Simulation summary

CdHfO3 (R3c) by optB88-vdW => unit-cell volume (hexagonal axes) 387.7 Å³, number of atoms in the cell 30